DFT results

[r2SCAN+rVV10] SrNb4O6 (001) (P4/mmm)/CaS (100) (Fm-3m) junction: minimum interfacial distance = 2.58 angstrom, interface dipole Δ = -0.23 eV
[r2SCAN+rVV10] GdScO3 (110) (Pnma)/Si2N2O (100) (Cmc21) junction: minimum interfacial distance = 1.62 angstrom